DFT results

Task: estimate the HSE06 + SOC result for holes in bismuth phosphate [#11].
Answer: Seebeck coefficient S at T = 900 K and doping concentration 1e+18 cm⁻³ 723 μV K⁻¹, Seebeck coefficient S at T = 900 K and doping concentration 1e+19 cm⁻³ 525 μV K⁻¹, Seebeck coefficient S at T = 900 K and doping concentration 1e+20 cm⁻³ 330 μV K⁻¹ and Seebeck coefficient S at T = 900 K and doping concentration 1e+21 cm⁻³ 164 μV K⁻¹